First-principles data

According to DFT-r2SCAN, RhPd2Cu9 (space group P4/mmm, no. 123) has an energy above hull of 18 meV/atom, a cohesive energy of 4.11 eV/atom, a states at Fermi level of 0.51 per eV per atom, an unenhanced Sommerfeld coefficient of 14.5 mJ/(mol K²) and a density of 9.98 g/cm³. At the DFT-r2SCAN level, CeFe4B4 (space group P4_2/n, no. 86) shows an energy above hull of 58 meV/atom, a cohesive energy of 5.58 eV/atom, a states at Fermi level of 0.88 per eV per atom, an unenhanced Sommerfeld coefficient of 18.63 mJ/(mol K²) and a density of 7.10 g/cm³. At the PBEsol+DMFT level, Co2Pt2PdNi (space group P4mm, no. 99) (+0.75% biaxial strain in the (001) plane) shows an electronic heat capacity coefficient γ of 113.04 mJ/(mol K²). According to PBEsol+DMFT, the (110) surface of Ir2Co3 (space group I4/mmm) (3.7 Å film) has an electronic heat capacity coefficient γ of 156.60 mJ/(mol K²).